formula  symmetry  method  result
Ge$_2$Se$_3$S  Cm  r2SCAN+rVV10  barycentre of the filled part of the S 3p band referenced to the valence band edge E$_v$ -2.45 eV
KAgZrSeS$_2$  P2$_1$/m  DFT-r2SCAN  barycentre of the filled part of the Se 4p band referenced to the valence band edge E$_v$ -2.59 eV; per-atom electron population of the occupied S(3p) states 4.8; barycentre of the filled part of the S 3p band referenced to the valence band edge E$_v$ -3.19 eV
BaLaMnTe4  P21/m  r2SCAN+rVV10  barycentre of the filled part of the Mn 3d band referenced to the valence band edge E$_v$ -3.37 eV; per-atom electron population of the occupied Te(5s) states 1.8; barycentre of the filled part of the Te 5s band referenced to the valence band edge E$_v$ -10.85 eV; per-atom electron population of the occupied Te(5p) states 4.8; barycentre of the filled part of the Te 5p band referenced to the valence band edge E$_v$ -2.43 eV
Cs2Ag2USe4  C2/m  r2SCAN+rVV10  barycentre of the filled part of the U 5f band referenced to the valence band edge E$_v$ -0.79 eV; per-atom electron population of the occupied Se(4p) states 4.8; barycentre of the filled part of the Se 4p band referenced to the valence band edge E$_v$ -2.65 eV
Ag$_2$AlTi$_2$S$_6$  C2/m  DFT-r2SCAN  barycentre of the filled part of the S 3p band referenced to the valence band edge E$_v$ -3.42 eV
NaLiSnAs2  C2/m  r2SCAN+rVV10  barycentre of the filled part of the As 4p band referenced to the valence band edge E$_v$ -2.04 eV
Ba$_2$HfSeS$_3$  Immm  r2SCAN+rVV10  barycentre of the filled part of the S 3p band referenced to the valence band edge E$_v$ -1.67 eV
NiGa$_2$Se$_4$  P$\bar{3}$m1  r2SCAN+rVV10  barycentre of the filled part of the Se 4p band referenced to the valence band edge E$_v$ -3.43 eV
Ba$_3$Sn$_2$S$_7$  P2$_1$/c  r2SCAN+rVV10  barycentre of the filled part of the S 3p band referenced to the valence band edge E$_v$ -1.53 eV